First-principles data

compound; symmetry; functional; result
SnSi5; P3m1; LDA; cell volume (Z = 1) 132.2 Å³
ZrNiGe2; Cmcm; r²SCAN; "cell volume 255.5 Å³; number of atoms in the cell 16"
Hg3ZnSe4; Amm2; r²SCAN; "cell volume 444.9 Å³; number of formula units Z 2"
CuMgS2; C2/m; GGA-PBEsol; "cell volume 135.1 Å³; number of formula units Z 2"
BeFeF4; Cmcm; GGA-PBE; cell volume (24 atoms) 294.0 Å³
wurtzite cadmium(II) telluride; P63mc; PET-MAD-S 1.6+D3(BJ) (machine-learned potential); cell volume (4 atoms) 138.2 Å³
Cs2PbSe3; C2/m; LDA; "cell volume 902.1 Å³; number of atoms in the cell 24; volume per atom 37.59 Å³"
CuRhSe2; P-3m1; r²SCAN+rVV10; cell volume (Z = 1) 67.76 Å³
HfNi4As2; P42/mnm; r²SCAN; cell volume (Z = 2) 182.3 Å³
Li2Mg5In2O9; Cm; r²SCAN+rVV10; "cell volume 353.2 Å³; number of atoms in the cell 36; volume per atom 9.810 Å³"
La6InPb2; P-62m; GGA-PBEsol; "cell volume 293.4 Å³; number of atoms in the cell 9"
TiAgAl2; P4/mmm; PET-OMAD-S (machine-learned potential); cell volume (Z = 1) 63.39 Å³